{"compound": "Cu6O8Ta", "space_group": "No. 97", "system": "(100)-oriented surface", "method": "r2SCAN", "adsorption energy of O by r2SCAN [eV]": 2.08, "adsorption energy of OOH by r2SCAN [eV]": 3.49, "adsorption energy of O less that of OOH by r2SCAN [eV]": -1.41}
{"compound": "B6Co20Ga3", "space_group": "No. 225", "system": "(111)-oriented surface, slab: large", "method": "r2SCAN", "adsorption energy of O by r2SCAN [eV]": -0.54}